Calculated properties

formula	space group	system	functional	remark	result
Ta₃S₂	Aem2	calculated at 300 K	DFT (r2SCAN)	-	phonon frequency at which cumulative κ_lat reaches 50% of the total 56 cm⁻¹; phonon frequency at which cumulative κ_lat reaches 90% of the total 131 cm⁻¹
Rb₂Ag₂ThS₄	C2/m	-	r²SCAN+rVV10 shifted to the HSE06 gap	-	theoretical absorption edge offset above Eg 0.52 eV; E_onset (direct absorption, α = 10/μm) 3.52 eV; direct-transition absorption coefficient α(589 nm) 0.00 per μm; ideal solar cell efficiency for a 0.5 μm thick absorber with direct absorption only 6.0 %
MgHf₂C	R3̄m	-	DFT (r2SCAN)	-	imaginary dielectric function ε2 (interband only) at 0.5 eV 19; imaginary dielectric function ε2 (interband only) at 0.75 eV 24; imaginary dielectric function ε2 (interband only) at 1 eV 47; imaginary dielectric function ε2 (interband only) at 1.25 eV 24; imaginary dielectric function ε2 (interband only) at 1.5 eV 19; imaginary dielectric function ε2 (interband only) at 2 eV 20
Ti3PdAl2	Cmmm	-	DFT-LDA	doubtful: it includes the strain energy of another functional's geometry	heat of formation -0.50 eV per atom